Simulation summary

## TaRe$_2$Mn intermetallic [Fm$\bar{3}$m, cubic]
r²SCAN results
total spin moment: 2.2 μB/formula unit

## K$_4$Cu$_3$O$_2$(BO$_3$) [Pnma, orthorhombic]
r2SCAN+U results
net magnetisation: 0.00 μB per formula unit

## half-Heusler HfRhSb [F-43m]
r²SCAN results
magnetic moment: 0.00 μB/formula unit

## NdTiGe [P4/nmm]
HISS results
total spin moment per formula unit: 5.96 μB